First-principles data

Formula & Symmetry & Case & Functional & Frequency below which heat is carried (50%) [cm-1] & Frequency below which heat is carried (90%) [cm-1] \\
\hline
Mn2VSbO6 & P21/c & at 600 K & r2SCAN+U & 67 & 283 \\